Computed values

Q: What does GLLB-SC give for TiSi2C3 (space group I-4m2) (biaxial ε∥ = +1%, (001) plane) (remark: doubtful)?
A: The average electron effective mass is 2.00 mₑ.